Computed values

We ran r2SCAN+D4 on Si3C2S2 [P-4m2, tetragonal] and found that its ρ_calc is 2.83 g/cm3 and its decomposition energy (negative if stable) is 83 meV per atom.
We ran r2SCAN meta-GGA on Ti4InSnN2 [P-6m2, hexagonal] and found that its 3d-projected local density of states at the Fermi level per eV per titanium atom is 1.00, its 5s-projected local density of states at the Fermi level per eV per indium atom is 0.014, its 5p-projected local density of states at the Fermi level per eV per indium atom is 0.15, its 5s-projected local density of states at the Fermi level per eV per tin atom is 0.023, its 5p-projected local density of states at the Fermi level per eV per tin atom is 0.17 and its 2p-projected local density of states at the Fermi level per eV per nitrogen atom is 0.051.
We ran r2SCAN+D3(BJ) on MgCdZn2Se4 [P3m1] and found that its enthalpy of formation is -0.94 eV/atom.
When Ca4Ti3O10 [Pbca] is calculated with HSE06 hybrid DFT, the net magnetic moment μ is 0.00 μ_B/atom.
When Ho4Ga2AlSi2 [C2/m] is calculated with r2SCAN meta-GGA, the enthalpy of formation is -0.77 eV/atom.
We ran v2-sregTM on Ba2In7Sn [P-4m2, tetragonal] and found that its DOS within ~0.2 eV of EF is 0.295 states/eV per atom.
When Nb2MnFe [Fm-3m, cubic] is calculated with r2SCAN meta-GGA, the volume scaling exponent of the magnetic moment is 2.25 and the bulk modulus (K) is 208 GPa.
When C10H22Cl2CuN2 [C2, monoclinic] is calculated with r2SCAN+rVV10, the ΔE_hull is 134 meV per atom, the cohesive energy of the solid is 4.13 eV/atom and the ρ_calc is 1.64 g/cm3.
We ran r2SCAN+rVV10 on wurtzite-derived MgGeN2 and found that its ρ_calc is 4.44 g/cm3, its decomposition energy (negative if stable) is -261 meV per atom and its cohesive energy of the solid is 4.65 eV/atom. When MgGeN2 (Pna21) is measured, the density is 4.41 g/cm³ (X-ray density, X-ray powder diffraction).
We ran r2SCAN meta-GGA on Y5Ge4 [Cmce, orthorhombic] and found that its unscreened intraband plasma energy is 2.19 eV, its minimum unscreened plasma energy over polarizations is 0.72 eV, its lowest bulk plasmon energy is 14.85 eV, its solar absorptance of an opaque sample is 53 %, its light transmittance τv of a 10 nm layer is 32 % and its width of the hyperbolic region is 0.00 eV.
When Au4Zn4Ge [I4/mmm, tetragonal] (with the lattice vectors of Au4Ag4Ge) is calculated with r2SCAN+SOC, the DOS within ~0.2 eV of EF is 0.290 states/eV per atom.
When Ag7BeHgIn23As16Se16 [P1] is calculated with HSEsol, the ρ_calc is 5.79 g/cm3 and the decomposition energy (negative if stable) is 16 meV per atom.
When 119Sn Mössbauer spectroscopy of Ca7Sn3N2 [Cmmm, orthorhombic] is calculated with r2SCAN meta-GGA, the ⟨δ⟩ relative to CaSnO3 or SnO2 is 1.91 mm/s.
When Pd2Cu13 [P-1, triclinic] is calculated with r2SCAN+SOC, the DOS within ~0.4 eV of EF is 0.310 states/eV per atom.
When a Li atom occupying a Mg lattice site in YMgAlSe4 [Imma, orthorhombic] (growth conditions most conducive to defect formation) is calculated with r2SCAN+rVV10 with HSE06 band edges (remark: further charges may be stable), the formation energy at the VBM for charge state 0 is 1.15 eV and the formation energy at the VBM for charge state -1 is 1.56 eV.
We ran HSE06 hybrid DFT on C10H24Cl3CuN [P-1, triclinic] and found that its largest sphere-integrated Cu moment magnitude is 0.63 Bohr magnetons and its largest sphere-integrated Cl moment magnitude is 0.13 Bohr magnetons.
We ran optB88-vdW on Hf4Ti2SiGe3 [Amm2, orthorhombic] and found that its calculated band gap is 0.00 eV.
We ran r2SCAN meta-GGA on Ca5Zr3F22 [P21212, orthorhombic] (calculated at 300 K) and found that its lattice thermal conductivity (kL) is 1.4 W/m·K, its isotopically pure lattice thermal conductivity is 1.5 W/m·K, its polycrystalline lattice thermal conductivity (100 nm grain size) is 1.4 W/m·K, its phononic thermal diffusivity is 0.50 mm²/s, its constant-volume volumetric heat capacity ρc_v is 2.88 MJ/(m³ K) and its specific-heat-weighted anharmonic phonon linewidth in percent of frequency is 4.1.
When Ca2PdAl3 [P63/mmc, hexagonal] is calculated with r2SCAN meta-GGA, the ρλ figure of merit along the worst transport axis is 21.7 ×10⁻¹⁶ Ω m².
When a (101) slab of Ba3Al2As4 [Pnma, orthorhombic] (2 Ba termination above BaAs) is calculated with r2SCAN+rVV10, the occupied surface-state energy referenced to the valence band top is 0.13 eV and the direction-averaged surface stress (tensile positive) is 0.5 N/m.
When CsBeAsO4 [Pna21] is calculated with r2SCAN meta-GGA, the specific isochoric heat capacity cv at T = 298 K is 0.438 J/g·K.
When Sc5Re2C7 [Cmmm, orthorhombic] is calculated with r2SCAN meta-GGA, the net magnetic moment μ is 0.00 μ_B/atom.
We ran r2SCAN+rVV10 with HSE06 band edges on a NaMgAs(001)/SrTiO3(100) stack and found that its VBM of NaMgAs relative to SrTiO3 is 3.17 eV and its CBM of NaMgAs relative to SrTiO3 is 1.59 eV.
When a neutral W monovacancy in WP2 [Cmc21, orthorhombic] (W-rich) is calculated with r2SCAN meta-GGA, the E_f is 3.04 eV.